[r2SCAN+rVV10] Pt2CuSn2 (space group P-3m1): total spin moment = 0.00 μB/formula unit
[r²SCAN] rhombohedral ZrMn2 (space group R-3m): total spin moment = 2.16 μB/formula unit
[r2SCAN+rVV10] tetragonal Y2ScSi2 (space group P4/mbm): total spin moment = 0.6 μB/formula unit
[r2SCAN+U] monoclinic Pm7Mn9O28 (space group Cm) (remark: 4f moments left out): total spin moment = 28.00 μB/formula unit
[GGA-PBEsol] cubic LiH (space group Fm-3m): total spin moment = 0.00 μB/formula unit
[r2SCAN+rVV10] Rb3CdInCl6 (space group R-3c): total spin moment = 0.00 μB/formula unit
[revTPSS] inverse perovskite Sc3InN: total spin moment = 0.00 μB/formula unit
[HSE] orthorhombic Hf2WTiO8 (space group Imm2) (remark: another spin order may be lower): total spin moment = 2.00 μB/formula unit
[r²SCAN] orthorhombic Ho3Ni2Sn3 (space group Cmcm) (remark: 4f moments left out): total spin moment = 0.00 μB/formula unit
[r2SCAN+rVV10] tetragonal SrAu2S2 (space group I4_1/amd): total spin moment = 0.00 μB/formula unit
[r2SCAN+rVV10] rhombohedral HgInSbTe (space group R3m): total spin moment = 0.00 μB/formula unit
[r2SCAN+rVV10] triclinic KLiCuBr4 (space group P-1): total spin moment = 0.00 μB/formula unit
[r²SCAN] triclinic AuHf12Sn3O32 (space group P1) (remark: the magnetic order is undecided): total spin moment = 1.00 μB/formula unit
[rVV10] monoclinic Hf2Ti2VSe10 (space group C2/m) (remark: another spin order may be lower): total spin moment = 1.38 μB/formula unit
[r²SCAN] orthorhombic YVRh2Sb2 (space group Pmn2_1): total spin moment = 0.00 μB/formula unit
[GGA-PBEsol] tetragonal SrCaCu2Cl8 (space group I422) (remark: another spin order may be lower): total spin moment = 1.84 μB/formula unit